Calculated properties

Q: What does r2SCAN meta-GGA give for the lanthanum palladium aluminum silicide La₂PdAl₆Si₄ (#166)?
A: The elastic constant (C11) is 157 GPa, the elastic constant (C12) is 48.9 GPa, the elastic constant (C13) is 51.2 GPa, the elastic constant (C33) is 152 GPa, the elastic constant (C44) is 42.2 GPa and the elastic constant (C14) is 12.6 GPa.

Task: estimate the PBEsol+D3 result for OF₂ (#141) (at 2 GPa).
Answer: lowest optical phonon at the zone centre (negative if imaginary) 28.32 cm⁻¹

Q: What does r2SCAN meta-GGA give for Am(SO₄)(OH) (#14)?
A: The field gradient Vzz (H) is 4.06 ×10²¹ V/m², the field gradient's asymmetry (H) is 0.02, the quadrupole coupling size (H) is 0.281 MHz, the highest NQR line (H) is 0.212 MHz, the field gradient Vzz (S) is 1.50 ×10²¹ V/m² and the field gradient's asymmetry (S) is 0.47.

Task: estimate the r²SCAN+rVV10 with dielectric-dependent hybrid r²SCAN band edges result for the GaAs(100) (F4̄3m)/BeTe(100) (F4̄3m) interface, fit 2.
Answer: valence offset (film less substrate) 0.06 eV